Calculated properties

We ran DFT-r2SCAN on intermetallic Pt9Cu2Ag (space group P4/mmm) and found that its reflectance (450 nm) is 68 %, its reflectance (550 nm) is 73 %, its reflectance (633 nm) is 74 % and its reflectance (650 nm) is 74 %. When Mg3Si(BO3)2(CO3)2 (space group C2) is calculated with r2SCAN+rVV10, the calculated band gap is 4.99 eV. We ran DFT-r2SCAN on manganese palladium germanide (MnPd5Ge) (space group P4/mmm) and found that its elastic constant (C11) is 214 GPa, its elastic constant (C12) is 126 GPa, its elastic constant (C13) is 132 GPa, its elastic constant (C33) is 210 GPa, its elastic constant (C44) is 70.4 GPa and its elastic constant (C66) is 77.3 GPa. We ran r2SCAN+D3(BJ) on HfTaPt10 (space group C2/m) and found that its density of states within about 0.4 eV of the Fermi level is 0.700 states/eV per atom. When Zn3TeS2 (space group Cc) is calculated with r2SCANh, of the electrons alone, at long wavelengths, the birefringence is 0.014 and the refractive index is 2.451. When MgB2GeN4 (space group I-42m) (uniaxial [100] strain of -1.2%) is calculated with DFT-PBEsol, the lowest optical phonon at the zone centre (negative if imaginary) is 312.4 cm⁻¹, the mean electronic relative permittivity is 5.426 and the long-wavelength refractive index (mean over directions) is 2.329. We ran r2SCAN+U on lithium manganese fluoride (LiMn2F7) (space group C2/c) and found that its energy above hull is 13 meV/atom. We ran r2SCAN+rVV10 on CsK2CdCl5 (space group Immm) and found that its field gradient Vzz (Cs) is 4.77 ×10²¹ V/m², its field gradient's asymmetry (Cs) is 0.44, its quadrupole coupling size (Cs) is 0.396 MHz, its highest NQR line (Cs) is 0.083 MHz, its field gradient Vzz (K) is -1.27 ×10²¹ V/m² and its field gradient's asymmetry (K) is 0.28. When intermetallic BaMgZn3 (space group P42/mmc) is calculated with DFT-r2SCAN, the unscreened plasma energy of free electrons is 4.52 eV, the least unscreened plasma energy over polarisations is 4.37 eV, the lowest plasmon is 10.24 eV, the plasmonic quality −ε1/ε2 at 633 nm is 0.36, the sunlight absorbed by an opaque piece is 34 % and the daylight through a 10 nm film is 25 %. We ran DFT-r2SCAN on Sr2MgO2(SO4) (space group Cmme) and found that its net magnetic moment is 0.00 μB per atom. We ran r2SCAN+rVV10 on calcium tin sulfide (Ca3Sn2S7) (space group P63) and found that its energy above hull is 58 meV/atom, its cohesive energy is 4.37 eV/atom, its density is 3.13 g/cm³ and its formation energy with spin-orbit coupling is -1.443 eV/atom. When barium strontium calcium telluride (Ba3SrCa2Te6) (space group C2/m) (for T = 300 K) is calculated with r2SCAN+rVV10, the lattice thermal conductivity within one 100 nm grain (a) is 2.7 W/(m K), the lattice thermal conductivity within one 100 nm grain (b) is 2.9 W/(m K) and the lattice thermal conductivity within one 100 nm grain (c) is 2.9 W/(m K). We ran DFT-r2SCAN on intermetallic Ba2Sr6Ni (space group Fm-3m) and found that its field gradient Vzz (Ba) is 0.00 ×10²¹ V/m², its field gradient Vzz (Sr) is -2.88 ×10²¹ V/m², its field gradient's asymmetry (Sr) is 0.00, its quadrupole coupling size (Sr) is 21.3 MHz, its highest NQR line (Sr) is 3.54 MHz and its field gradient Vzz (Ni) is 0.00 ×10²¹ V/m². We ran r2SCAN+rVV10 on Bi3InSe6 (space group R3m) and found that its electron mass (in the ab plane) is 0.15 m_e and its electron mass (along c) is 0.59 m_e. We ran DFT-r2SCAN on cerium silver germanide (CeAgGe) (space group P63mc) (for T = 600 K) and found that its frequency below which heat is carried in 100 nm grains (50%) is 51 cm-1 and its frequency below which heat is carried in 100 nm grains (90%) is 106 cm-1. When intermetallic DyMgIn (space group P-62m) is calculated with DFT-r2SCAN, the resistivity at 300 K (a) is 58 μΩ cm and the resistivity at 300 K (c) is 21 μΩ cm. We ran DFT-r2SCAN on CeYN2 (space group R-3m) and found that its volume is 15.5 Å³ per atom. When mercury zinc selenide (HgZnSe2) (space group Pmn21) is calculated with r2SCAN+rVV10, the hole mass (along a) is 0.15 m_e, the hole mass (along b) is 1.5 m_e and the hole mass (along c) is 1.5 m_e. When CrSnVO6 (space group P42nm) is calculated with DFT-HSE06, the calculated band gap is 1.87 eV. We ran DFT-r2SCAN on lanthanum zirconium tantalum nitride (LaZrTaN3) (space group P21/m) and found that its quadrupole coupling size (Zr) is 16.7 MHz, its highest NQR line (Zr) is 4.49 MHz, its field gradient Vzz (Ta) is 7.02 ×10²¹ V/m², its field gradient's asymmetry (Ta) is 0.65, its quadrupole coupling size (Ta) is 538 MHz and its highest NQR line (Ta) is 110 MHz. When yttrium palladium silver silicide (Y2Pd3AgSi4) (space group P-4m2) is calculated with DFT-r2SCAN, the volume is 17.4 Å³ per atom. We ran r2SCAN+DMFT at 600 K with no U on the anions on cubic SrVO3 (space group Pm-3m) and found that its weight of the conductivity under 0.5 eV by DMFT, as a share of the bands' is 76 %, its daylight transmittance of a metal's 10 nm film by DMFT is 91 %, its solar absorptance of a flat surface by DMFT is 63 %, its absorption coefficient at 5000 nm by DMFT is 35.8 per μm, its reflectance at 5000 nm by DMFT is 95 % and its paramagnet's gap in DMFT's optics is 0.0 eV. We ran r2SCAN+rVV10 on R-3m RbTmO2(0001) deposited on Pm-3m KTaO3(100) and found that its work of separation is 0.328 J/m², its shortest distance across is 2.61 Å and its interface dipole is -0.593 eV. We ran DFT-r2SCAN on scandium titanium nitride (ScTi5N6) (space group C2/m) and found that its density is 5.23 g/cm³, its energy above competing phases is 9 meV/atom, its cohesive energy is 6.66 eV/atom and its states at Fermi level is 0.36 per eV per atom. We ran DFT-HSE06 on the intermetallic V5Mo2 (100) surface (space group C2/m) (9.0 Å slab) and found that its calculated band gap is 0.00 eV. When barium lanthanum oxide (Ba3La4O9) (space group R3) is calculated with DFT-r2SCAN, the mean Bader basin volume (Ba) is 27.0 Å³, the mean Bader basin volume (La) is 19.6 Å³ and the mean Bader basin volume (O) is 17.4 Å³. We ran HSE06 with spin–orbit coupling on electron carriers in BaSr3Ca2Mo2O12 (space group R3m) and found that its highest power factor over relaxation time (300 K) is 19 ×10¹⁰ W/(m K² s), its highest power factor over relaxation time (600 K) is 44 ×10¹⁰ W/(m K² s) and its highest power factor over relaxation time (900 K) is 56 ×10¹⁰ W/(m K² s). We ran DFT-HSE06 on intermetallic TiNi2 (space group Fd-3m) (uniaxial [001] strain of -1.6%) and found that its lowest optical phonon at the zone centre (negative if imaginary) is -81.16 cm⁻¹. When francium aluminum sulfide (FrAl5S8) (space group C2/m) is calculated with DFT-r2SCAN, the field gradient Vzz (Fr) is 18.0 ×10²¹ V/m² and the field gradient's asymmetry (Fr) is 0.87. When CrRh5Pd2 (space group I4/mmm) is calculated with DFT-r2SCAN, the reflectance (450 nm) is 73 %, the reflectance (550 nm) is 74 %, the reflectance (633 nm) is 76 % and the reflectance (650 nm) is 76 %. When sodium silver cerium bromide (Na2AgCeBr6) (space group C2) is calculated with r2SCAN+U, the volume is 31.3 Å³ per atom. When perovskite TmCrO3 is calculated with r2SCAN+U, the Neel temperature without 4f moments is 55 K, the mean field temperature without 4f moments is 79 K, the Curie Weiss temperature without 4f moments is -82 K, the magnon bandwidth is 15 meV, the fastest magnon speed is 5.1 km/s and the slowest magnon speed is 3.6 km/s.